First-principles data

DFT (r2SCAN) run on DyNi4B (space group P6/mmm) finished: unit-cell volume = 144.7 Å³, number of formula units Z = 2
PBEsol+D3(BJ) run on aluminum chloride oxide (space group Pmmn, no. 59) finished: unit-cell volume = 85.24 Å³, number of formula units Z = 2
SevenNet-l3i5 (machine-learned potential) run on potassium hexafluorotantalate(V) (space group R3̄m, no. 166) finished: unit-cell volume (hexagonal axes) = 409.7 Å³, number of atoms in the cell = 24
r²SCAN+rVV10 run on Ac₄PbBi₃ intermetallic (space group R3̄m, no. 166) finished: unit-cell volume (hexagonal axes, 24 atoms) = 969.6 Å³
DFT-PBEsol run on InLuGe₂O₇ (space group C2/m, no. 12) finished: unit-cell volume (44 atoms) = 581.9 Å³
PET-OMAD-S+D3(BJ) (machine-learned potential) run on C16H4F6P2Se2 (space group P-1) (remark: doubtful: it relaxed to a cell whose proportions differ from the given one's by over 8%) finished: unit-cell volume = 366.0 Å³, number of atoms in the cell = 30, volume per atom = 12.20 Å³
SevenNet-0 (machine-learned potential) run on Na3LiO4 (space group Amm2) finished: unit-cell volume = 225.4 Å³, number of formula units Z = 2
PBE+D3(BJ) run on platinum ditelluride (space group C2/m, no. 12) finished: unit-cell volume = 144.7 Å³, number of atoms in the cell = 6
DFT (r2SCAN) run on Mg3Y (space group I4/mmm) finished: unit-cell volume = 398.3 Å³, number of atoms in the cell = 16
SevenNet-l3i5 (machine-learned potential) run on GeSiN₂O (space group Cm, no. 8) finished: unit-cell volume (20 atoms) = 260.5 Å³
DFT (r2SCAN) run on magnesium metavanadate (space group C2/m, no. 12) finished: unit-cell volume = 232.9 Å³, number of formula units Z = 2
r²SCANh run on GaAl(BO₃)₂ (space group R3̄, no. 148) finished: unit-cell volume (hexagonal axes) = 245.1 Å³, number of formula units Z = 3